Calculated properties

RbNaAg2Te2 (P-3m1)
functional: PET-MAD-S 1.6 (machine-learned potential)
volume of the conventional unit cell: 179.7 Å³
number of formula units Z: 1

CsLiHfF6 (P312)
functional: r²SCAN
volume of the conventional unit cell (Z = 1): 166.7 Å³
volume per atom: 18.52 Å³